Computed values

At the GGA-PBEsol level, AuCs2As [#63] (+1.5% biaxial strain in the (001) plane, other dimensions held) (remark: doubtful) shows a static dielectric constant of 14.5. According to r2SCAN+U and HSE06, CrTiMoO6 [P42nm] has a static dielectric constant of 54.5. According to r²SCAN, wurtzite AgBr has a static dielectric constant of 6.3. When AgBr (face centered cubic, Fm-3m) is measured, the static permittivity is 13.1. According to r2SCAN and r2SCAN+rVV10, BiLa3S6 [#148] has a static dielectric constant of 17.4. According to r²SCAN, PbK2SeTe [#11] has a static dielectric constant of 9.2. According to GGA-PBEsol, Mg2Ba2Te3Se [#6] has a static dielectric constant of 16.4. According to r²SCAN, BaB2O4 [Pbcn] has a static dielectric constant of 6.7. Measurements on BaB2O4 (R3c) find a static permittivity of 6.7 (single crystal, in the basal plane, low frequency). According to GGA-PBEsol, ScZnRhO4 [Imma] (-0.75% biaxial strain in the (100) plane) (remark: doubtful) has a static dielectric constant of 15.6.